Calculated properties

1. PtO2, sheet, two layers, turned 180°, O over O: SevenNet-0+D3(BJ) (machine-learned potential) binding energy per unit area between the two layers 0.214 J m-2